{"compound": "HfTiSe2Te2", "space_group": "Cm", "system": "sheet, 1 layer", "method": "rVV10", "work function Φ [eV]": 5.1}
{"compound": "AgPd5Ca6", "system": "(010) thin film, t_film ≈ 15 Å, surface ∥ parent {110}_cubic, outermost Ca → La", "method": "DFT (PBEsol)", "work function Φ [eV]": 2.8}
{"compound": "FeSb2", "space_group": "Pnnm", "system": "(010) surface, 16.1 Å film", "method": "r2SCAN+rVV10", "remark": "doubtful", "work function Φ [eV]": 4.9}
{"compound": "Ta3C2", "space_group": "P-3m1", "system": "(0001) slab", "method": "DFT (r2SCAN)", "work function Φ [eV]": 4.9}
{"compound": "SmGdCrNiSi4", "space_group": "Pmmn", "system": "(012) surface", "method": "DFT (r2SCAN)", "work function Φ [eV]": 3.0}
{"compound": "antiperovskite InTi3C", "space_group": "Pm-3m", "system": "(110) slab, TiInC termination above 2 Ti", "method": "DFT (r2SCAN)", "work function Φ [eV]": 3.8}
{"compound": "Sn3PdIr2Y3", "space_group": "P-62m", "system": "(10-10) slab, half a plane of YPdSn termination above Sn", "method": "DFT (r2SCAN)", "work function Φ [eV]": 3.8}
{"compound": "Hf2CBi", "space_group": "P63/mmc", "system": "(11-20) slab, 6.8 Å slab", "method": "AM05", "work function Φ [eV]": 3.6}
{"compound": "SnBi2Sb2", "space_group": "P-3m1", "system": "(01-15) surface", "method": "DFT (r2SCAN)", "work function Φ [eV]": 4.1}
{"compound": "Ga3Rh", "space_group": "P42/mnm", "system": "(001) slab, 0.5 Ga (out of 2 Ga) termination above RhGa", "method": "DFT (r2SCAN)", "work function Φ [eV]": 4.1}
{"compound": "Sc4C5", "space_group": "Pbam", "system": "(201) slab, C termination above ScC", "method": "DFT (r2SCAN)", "work function Φ [eV]": 2.9}
{"compound": "CoHfP", "space_group": "Pnma", "system": "(112) slab, spin polarization neglected", "method": "r2SCAN+rVV10", "work function Φ [eV]": 4.1}
{"compound": "Fe4TiSc", "space_group": "F-43m", "system": "(100) slab, half a plane of Sc termination above 2 Fe", "method": "DFT (r2SCAN)", "work function Φ [eV]": 3.6}
{"compound": "Y3CBi", "space_group": "Cmmm", "system": "(110) surface", "method": "DFT (r2SCAN)", "work function Φ [eV]": 3.1}
{"compound": "Mg3AgCu2", "space_group": "P4/mmm", "system": "(110) surface, 4.4 Å film", "method": "DFT (r2SCAN)", "work function Φ [eV]": 3.7}
{"compound": "AlZn2SrGe", "space_group": "Imm2", "system": "(011) slab, Zn termination above Zn and Ge", "method": "DFT (r2SCAN)", "work function Φ [eV]": 4.2}